DFT results

r²SCAN predicts that Rh2VTa5 (P-4m2) has a bulk modulus B0 of 236 GPa.

r²SCAN predicts that CuFe47Ge16 (I4/mmm) has a bulk modulus B0 of 165 GPa.

r²SCAN predicts that Al2Au4ScY (R-3m) has a bulk modulus B0 of 106 GPa.

EAM (force field) predicts that TaTiCo2Pt2Al2 (Pmm2) (1 + 1 superlattice) has a bulk modulus B0 of 172 GPa.

r²SCAN predicts that SnGaPdIrSr (P4/nmm) has a bulk modulus B0 of 96 GPa.

MACE-MPA-0 (machine-learned potential) predicts that TaW4N5 (P-6m2) has a bulk modulus B0 of 441 GPa.

r²SCAN predicts that Ga4As3N (Pm-3m) has a bulk modulus B0 of 94 GPa.

r2SCAN+rVV10 predicts that Ga18PtNi8S36 (C2/m) has a bulk modulus B0 of 45 GPa.

r²SCAN predicts that A15 SnZr3 has a bulk modulus B0 of 106 GPa.

r2SCAN+rVV10 gives Cu3AsTe4 (I-42m) a bulk modulus B0 of 60 GPa.

r²SCAN gives Al16Os7Ti6 (Fm-3m) a bulk modulus B0 of 165 GPa.

r²SCAN predicts that In3Tl2LiF12 (R-3m) has a bulk modulus B0 of 25 GPa.